compound & space group & functional & result \\
\hline
LuAcS3 & Pnma & r²SCAN+rVV10 & volume of the unit cell 503.0 Å³; number of atoms in the cell 20 \\
Ni6In2SnSb & Pmm2 & r2SCAN & volume of the unit cell (10 atoms) 154.1 Å³; volume per atom 15.41 Å³ \\